Simulation summary

DFT-HSE06 run on Hf0.486Zr0.514S2 (No. 164), random substitutional alloy finished: energy gap Eg (VBM → CB at M) = 1.87 eV, conduction band edge near k = (0, 0.29, 0.26) relative to the VBM = 2.08 eV